Formula & Symmetry & System & Method & Remark & Result \\
\hline
tetragonal intermetallic TiCd & P4/nmm & (001)-plane biaxial strain: +1% & r2SCAN meta-GGA & doubtful & elastic strain energy 1.777 meV per atom \\
tetragonal K$_{2}$PdBr$_{4}$ (potassium palladium bromide) & P4/mmm & [001] axis strained uniaxially by +3% & SCAN & - & elastic strain energy 1.517 meV per atom; stress along the uniaxial loading direction (positive for tension) 0.536 GPa \\
rhombohedral KYS$_{2}$ (potassium yttrium sulfide) & R$\bar{3}$m & (0001)-plane biaxial strain: -0.75% & SevenNet-l3i5+D3(BJ) (machine-learned potential) & - & elastic strain energy 0.829 meV per atom; half-trace of the in-plane stress tensor (compression negative) -0.710 GPa \\
NiAl7 & I4/mmm & +3.6% biaxial strain in the (001) plane & MEAM (force field) & - & elastic strain energy 14.80 meV per atom; half-trace of the in-plane stress tensor (compression negative) 4.203 GPa \\
tetragonal Al$_{2}$PSb & P$\bar{4}$m2 & [100] axis strained uniaxially by +1% & PBE+D3(BJ) & - & elastic strain energy 0.739 meV per atom; stress along the uniaxial loading direction (positive for tension) 0.975 GPa \\
graphite (C) & P6$_{3}$/mmc & (0001)-plane biaxial strain: -1% & r²SCAN+rVV10 & - & elastic strain energy 7.420 meV per atom; half-trace of the in-plane stress tensor (compression negative) -13.58 GPa \\
MgGeN2 & R3m & -1.2% biaxial strain in the (0001) plane & DFT (PBE) & - & elastic strain energy 3.850 meV per atom; half-trace of the in-plane stress tensor (compression negative) -3.953 GPa \\
tetragonal intermetallic TiNbCo$_{6}$ & P4/mmm & (001)-plane biaxial strain: -0.75% & PET-OMat-S (machine-learned potential) & - & elastic strain energy 1.107 meV per atom; half-trace of the in-plane stress tensor (compression negative) -2.047 GPa \\
famatinite Cu3SbS4 & I-42m & +0.75% shear strain between [110] and [001] & PET-MAD-S 1.6 (machine-learned potential) & - & elastic strain energy 0.171 meV per atom; shear stress 0.348 GPa \\
Be & P63/mmc & +2.4% uniaxial strain along [0001], other dimensions held & DFT (PBEsol) & doubtful & elastic strain energy 5.410 meV per atom \\
Sc2InN3 & I4/mmm & -0.75% biaxial strain in the (001) plane & r²SCAN+rVV10 & - & elastic strain energy 1.916 meV per atom; half-trace of the in-plane stress tensor (compression negative) -3.205 GPa \\
1T-PdTe$_{2}$ & - & (0001)-plane biaxial strain: -1.2% & PET-MAD-S 1.6 (machine-learned potential) & - & elastic strain energy 2.423 meV per atom; half-trace of the in-plane stress tensor (compression negative) -1.280 GPa \\
Ba2ZrTiO6 & Fm-3m & +2% uniaxial strain along [001] & PET-OMAD-S (machine-learned potential) & - & elastic strain energy 3.974 meV per atom; stress along the uniaxial loading direction (positive for tension) 4.625 GPa \\
cubic intermetallic LaZn & Pm$\bar{3}$m & (110)-plane biaxial strain: -1% & PET-OMat-S (machine-learned potential) & - & elastic strain energy 1.426 meV per atom; half-trace of the in-plane stress tensor (compression negative) -0.894 GPa \\
tetragonal Ta$_{5}$Ge$_{3}$ (tantalum germanide) & I4/mcm & (001)-plane biaxial strain: +3.6% & PET-MAD-S 1.6 (machine-learned potential) & - & elastic strain energy 46.83 meV per atom; half-trace of the in-plane stress tensor (compression negative) 12.52 GPa \\
B3 AlP & - & [111] axis strained uniaxially by +1% & GFN1-xTB (tight binding) & - & elastic strain energy 0.784 meV per atom; stress along the uniaxial loading direction (positive for tension) 1.139 GPa \\
alpha-Hf & - & +6.75% shear deformation between [1$\bar{1}$00] and [11$\bar{2}$0] & PET-OMat-S (machine-learned potential) & - & elastic strain energy 18.59 meV per atom; shear stress 3.695 GPa \\
cubic BaF$_{2}$ & Fm$\bar{3}$m & +3% [110] uniaxial strain, lateral dimensions fixed & DFT (PBEsol) & - & elastic strain energy 4.986 meV per atom; stress along the uniaxial loading direction (positive for tension) 2.680 GPa \\
orthorhombic SiGe & Pmma & -1.5% (001) biaxial strain, out-of-plane dimension fixed & DFT (PBEsol) & - & elastic strain energy 5.980 meV per atom; half-trace of the in-plane stress tensor (compression negative) -3.073 GPa \\
trigonal AlBP$_{2}$ & P3m1 & +3% [1$\bar{1}$00] uniaxial strain, lateral dimensions fixed & DFT-LDA & - & elastic strain energy 8.637 meV per atom; stress along the uniaxial loading direction (positive for tension) 5.817 GPa \\
Ga3AlN4 & Pm & +4.5% shear strain between [010] and [001] & DFT (PBEsol) & - & elastic strain energy 7.839 meV per atom; shear stress 5.006 GPa \\
rhombohedral TiSiC$_{2}$ & R3m & +1.5% (0001) biaxial strain, out-of-plane dimension fixed & DFT (PBE) & - & elastic strain energy 6.963 meV per atom; half-trace of the in-plane stress tensor (compression negative) 6.165 GPa \\
hcp Re & - & (0001)-plane biaxial strain: -1.2% & EAM (force field) & - & elastic strain energy 10.12 meV per atom; half-trace of the in-plane stress tensor (compression negative) -9.320 GPa \\
rock-salt LiI & - & [001] axis strained uniaxially by -2% & MACE-MPA-0 (machine-learned potential) & - & elastic strain energy 0.847 meV per atom; stress along the uniaxial loading direction (positive for tension) -0.507 GPa \\
MgO & Fm-3m & +1.5% biaxial strain in the (111) plane & DFT (PBEsol) & - & elastic strain energy 4.716 meV per atom; half-trace of the in-plane stress tensor (compression negative) 5.589 GPa \\
rhombohedral TiSi$_{4}$C$_{5}$ & R3m & (11$\bar{2}$0)-plane biaxial strain: -1.2% & DFT (PBE) & - & elastic strain energy 4.791 meV per atom; half-trace of the in-plane stress tensor (compression negative) -5.789 GPa \\
orthorhombic BN & Fmm2 & (010)-plane biaxial strain: -1% & GFN1-xTB (tight binding) & - & elastic strain energy 6.402 meV per atom; half-trace of the in-plane stress tensor (compression negative) -11.32 GPa \\
tetragonal GeSi$_{3}$ & P$\bar{4}$m2 & (001)-plane biaxial strain: -1.6% & Tersoff (force field) & - & elastic strain energy 4.934 meV per atom; half-trace of the in-plane stress tensor (compression negative) -2.413 GPa \\
trigonal GaAlAs$_{2}$ (gallium aluminum arsenide) & P3m1 & +3.6% [0001] uniaxial strain, lateral dimensions fixed & revTPSS & - & elastic strain energy 12.82 meV per atom; stress along the uniaxial loading direction (positive for tension) 4.865 GPa \\
In & I4/mmm & -2.4% uniaxial strain along [100] & r2SCAN meta-GGA & doubtful: the k-mesh, or the interpolation on it, may be too coarse & elastic strain energy 0.146 meV per atom; stress along the uniaxial loading direction (positive for tension) -0.417 GPa \\
Al3PAs2 & P3m1 & -2% biaxial strain in the (10-10) plane & GFN1-xTB (tight binding) & - & elastic strain energy 6.763 meV per atom; half-trace of the in-plane stress tensor (compression negative) -2.557 GPa \\
WC-type NbN & - & [11$\bar{2}$0] axis strained uniaxially by -1% & CHGNet 0.3.0 (machine-learned potential) & - & elastic strain energy 0.501 meV per atom; stress along the uniaxial loading direction (positive for tension) -0.965 GPa \\